SmPtGa (space group Pnma)
functional: r2SCAN meta-GGA
electronic DOS at the Fermi energy: 0.53 per eV per atom

MgRhSb (space group F-43m)
functional: r2SCAN meta-GGA
shear modulus: 37.6 GPa
Young's modulus: 101 GPa
transverse contraction ratio: 0.34
volumetric mass density: 6.93 g/cc
modulus of hydrostatic compression: 107 GPa
universal anisotropy index (5G_V/GR + KV/KR − 6): 0.00

AgNiO(AsO4) (space group P-1)
functional: r²SCAN+U
average atomic basin volume of silver from Bader analysis: 16.5 Å3
average atomic basin volume of nickel from Bader analysis: 8.0 Å3
average atomic basin volume of arsenic from Bader analysis: 7.8 Å3
average atomic basin volume of oxygen from Bader analysis: 12.7 Å3

monoclinic Ag3VO4
functional: r²SCAN+rVV10
shear modulus: 15 GPa
Young's modulus: 41 GPa

ScTaO4 (space group I-4m2), -2.25% uniaxial strain along [001], other dimensions held
functional: DFT-LDA
minimum optical phonon frequency ω_min at the Γ point (imaginary modes negative): 117.6 cm-1

Cs2KTiBr6 (space group Immm)
functional: HSE06 hybrid DFT
calculated Eg: 2.52 eV

Ni8PdS8 (space group Fm-3m)
functional: r2SCAN meta-GGA
electronic DOS at the Fermi energy: 0.90 per eV per atom

Rh6CrReAs8 (space group Cm)
functional: PET-OMat-S (machine-learned potential)
bulk modulus K: 143 GPa

ZnGe2Cl6 (space group C2/c)
functional: r²SCAN+rVV10
average atomic basin volume of zinc from Bader analysis: 12.7 Å3
average atomic basin volume of germanium from Bader analysis: 18.9 Å3
average atomic basin volume of chlorine from Bader analysis: 30.6 Å3

C4H5NO3 (space group P2_12_12_1), at 3 GPa
functional: HSE06+D3
calculated Eg: 5.70 eV

HgZn2Se3 (space group Cc)
functional: r²SCAN+rVV10
shear modulus: 22.9 GPa
Young's modulus: 61.2 GPa
transverse contraction ratio: 0.34
volumetric mass density: 6.45 g/cc
modulus of hydrostatic compression: 62.6 GPa
universal anisotropy index (5G_V/GR + KV/KR − 6): 0.99

Mg2CdHg4S7 (space group R3m)
functional: DFT (PBEsol)
remark: without LO-TO splitting
highest-frequency Γ mode without LO–TO splitting: 370 cm-1

LaMgMnGe2 (space group I-4m2)
functional: r2SCAN meta-GGA
logarithmic volume derivative of the magnetic moment: 0.47
modulus of hydrostatic compression: 72.4 GPa

NiPd2Sn4 (space group R-3m)
functional: r2SCAN meta-GGA
atomic volume: 20.2 Å^3/atom

LaSc2Mg (space group P4mm)
functional: r2SCAN meta-GGA
magnitude of e²qQ/h at the Mg site: 1.96 MHz
highest-frequency Mg NQR line: 0.588 MHz

MgPt9Ga2 (space group P4/mmm)
functional: r2SCAN meta-GGA
resistivity–mean free path product along the worst axis: 12.9 ×10⁻¹⁶ Ω m²

La2GaAl2Ge (space group P-6m2)
functional: DFT (PBEsol)
atomic volume: 23.3 Å^3/atom

Hf3Zr3N (space group Fd-3m)
functional: r2SCAN meta-GGA
shear modulus: 49 GPa
Young's modulus: 128 GPa

Ca3Y2UN6 (space group C2/m)
functional: r2SCAN meta-GGA
calculated direct band gap: 1.79 eV
calculated energy gap including spin-orbit interaction: 1.60 eV

UCdBi2 (space group P4/mmm)
functional: r²SCAN+rVV10
net magnetic moment μ: 0.00 Bohr magnetons per atom

Ca3Ga2Ge4 (space group C2/m)
functional: r2SCAN meta-GGA
electronic DOS at the Fermi energy: 0.078 per eV per atom

Ti3Ni7P4 (space group C2/m)
functional: r2SCAN meta-GGA
C_abs/V of a small sphere in water (400–700 nm): 13 μm²/μm³
C_abs/V of a small sphere in water (700–1350 nm): 4.4 μm²/μm³

KZnP (space group P6_3/mmc)
functional: r2SCAN meta-GGA
calculated direct band gap deformation potential ∂Eg,dir/∂ln V: -4.02 eV
modulus of hydrostatic compression: 37.2 GPa

rhombohedral RbTbS2(10-14)/cubic ScNiSb(110) stack
functional: r²SCAN+rVV10 with HSE06 band edges
remark: 4f levels left out
valence band lineup (RbTbS2 measured from ScNiSb): -2.21 eV
conduction band lineup (RbTbS2 measured from ScNiSb): 0.55 eV